Computed values

* Ra3In4O9 [R-3m, rhombohedral]: r²SCAN shifted to the HSE06 gap refractive index n (λ → ∞) 2.04, electronic dielectric constant 4.18, refractive index at 589 nm 2.11, Δn (long-wavelength limit) 0.069, birefringence (λ = 589 nm) 0.070, Abbe number 20
* arsenene monolayer/titanium carbide (100): r²SCAN+rVV10 with HSE06 band edges (remark: this method failed a lab check: a barrier's change between two contacts, against spectra) electron barrier height 0.706 eV, hole barrier height 1.399 eV